| crystal | symmetry | theory | remark | bulk modulus divided by modulus of rigidity | longitudinal speed of sound [km s⁻¹] | shear-wave speed cs [km s⁻¹] | average sound velocity [km s⁻¹] | ΘD [K] | glass limit of κ_lat [W/(m K)] |
|---|---|---|---|---|---|---|---|---|---|
| Sr3BiP | Pm-3m | r²SCAN+rVV10 | - | 1.37 | 3.89 | 2.37 | 2.61 | 232 | 0.43 |
| MnNi6Ir2 | P-1 | r2SCAN | metallic, and in good metals electrons carry most of the heat | 2.09 | 5.39 | 2.91 | 3.25 | 424 | 1.2 |
| Ti8GaC4 | I4/m | r2SCAN | metallic, and in good metals electrons carry most of the heat | 2.13 | 7.19 | 3.87 | 4.32 | 542 | 1.5 |
| MoRh5 | Cmmm | r2SCAN | metallic, and in good metals electrons carry most of the heat | 1.79 | 6.38 | 3.61 | 4.02 | 497 | 1.3 |
| tetragonal CaLaTe2 | P4/mmm | r²SCAN+rVV10 | metallic, and in good metals electrons carry most of the heat | 1.83 | 4.03 | 2.27 | 2.52 | 234 | 0.46 |
| tetragonal Cu4AgAu3 | I4/mmm | r2SCAN | metallic, and in good metals electrons carry most of the heat | 4.58 | 3.76 | 1.55 | 1.75 | 214 | 0.64 |
| monoclinic TlAlV2O8 | C2/m | r2SCAN | - | 1.93 | 5.58 | 3.09 | 3.44 | 441 | 1.2 |
| Sr2Au3In2 | Cmcm | r2SCAN | metallic, and in good metals electrons carry most of the heat | 3.12 | 3.10 | 1.47 | 1.65 | 166 | 0.38 |
| tetragonal ordered Mg3In0.75Ga0.25 | P4/mmm | r2SCAN | metallic, and in good metals electrons carry most of the heat | 1.99 | 4.73 | 2.60 | 2.89 | 309 | 0.71 |
| orthorhombic ScRu3Al2 | Cmmm | r2SCAN | metallic, and in good metals electrons carry most of the heat | 2.23 | 6.13 | 3.25 | 3.63 | 445 | 1.2 |
| Ti2VAuC | P4/mmm | r2SCAN | metallic, and in good metals electrons carry most of the heat | 1.61 | 6.32 | 3.68 | 4.09 | 505 | 1.3 |
| MgFeRu4Ga2 | P4/mmm | r2SCAN | metallic, and in good metals electrons carry most of the heat | 1.98 | 5.96 | 3.27 | 3.65 | 455 | 1.2 |
| monoclinic RuP4 | - | r2SCAN | - | 1.37 | 8.03 | 4.88 | 5.39 | 644 | 1.6 |
| tetragonal La4Ni3In16 | P4/mmm | r2SCAN | metallic, and in good metals electrons carry most of the heat | 2.05 | 3.77 | 2.05 | 2.29 | 236 | 0.53 |
| monoclinic Nb2W6Mo3 | C2/m | r2SCAN | metallic, and in good metals electrons carry most of the heat | 2.20 | 5.50 | 2.92 | 3.27 | 385 | 0.99 |
| orthorhombic Nd2Al3Ge4 | Cmce | r2SCAN | metallic, and in good metals electrons carry most of the heat | 1.82 | 4.74 | 2.67 | 2.97 | 325 | 0.76 |
| triclinic Ca2AgF6 | P-1 | r2SCAN | - | 2.20 | 5.28 | 2.81 | 3.14 | 391 | 1.1 |
| hexagonal Fe3(BO3)F3 | P6_3/m | r²SCAN+U | - | 2.47 | 6.21 | 3.18 | 3.57 | 471 | 1.4 |
| Sc5Co2Ir | I4/mcm | r2SCAN | metallic, and in good metals electrons carry most of the heat | 4.12 | 4.64 | 1.99 | 2.24 | 253 | 0.69 |
| Rh2AuSi4 | R-3m | r2SCAN | metallic, and in good metals electrons carry most of the heat | 4.90 | 5.11 | 2.05 | 2.32 | 276 | 0.82 |
| hexagonal AgCuAl2O4 | P-6m2 | r2SCAN | - | 2.53 | 6.94 | 3.53 | 3.96 | 539 | 1.6 |
| α-CoSO4 | - | r²SCAN+U | - | 1.89 | 6.05 | 3.37 | 3.75 | 500 | 1.4 |
| orthorhombic Ti4FeRu | Amm2 | r2SCAN | metallic, and in good metals electrons carry most of the heat | 1.80 | 6.22 | 3.51 | 3.90 | 473 | 1.2 |
| rhombohedral SrSc2Mg9 | R-3m | r2SCAN | metallic, and in good metals electrons carry most of the heat | 1.44 | 5.89 | 3.53 | 3.91 | 396 | 0.83 |
| orthorhombic FeAl3 | Cmcm | r2SCAN | metallic, and in good metals electrons carry most of the heat | 1.35 | 7.42 | 4.53 | 5.00 | 617 | 1.6 |
| pyrochlore Nd2Tc2O7 | - | r2SCAN | - | 2.10 | 6.82 | 3.68 | 4.11 | 521 | 1.4 |
| GdIr2 | Fd-3m | r2SCAN | metallic, and in good metals electrons carry most of the heat | 2.36 | 4.44 | 2.31 | 2.58 | 293 | 0.73 |
| tetragonal MoPd3Pt4 | I4/mmm | r2SCAN | metallic, and in good metals electrons carry most of the heat | 2.77 | 4.64 | 2.29 | 2.57 | 310 | 0.84 |
| monoclinic Nb2WMo8 | C2/m | r2SCAN | metallic, and in good metals electrons carry most of the heat | 2.21 | 6.21 | 3.30 | 3.69 | 435 | 1.1 |
| C10H15ClN4O2S | P-1 | r²SCAN+rVV10 | - | 3.28 | 3.53 | 1.65 | 1.85 | 260 | 0.84 |
| Ti2Co2Sn | R-3m | r2SCAN | metallic, and in good metals electrons carry most of the heat | 1.81 | 5.59 | 3.15 | 3.51 | 428 | 1.1 |
| La2NbIr4Ge3 | P-4m2 | r2SCAN | metallic, and in good metals electrons carry most of the heat | 3.13 | 4.44 | 2.10 | 2.36 | 263 | 0.67 |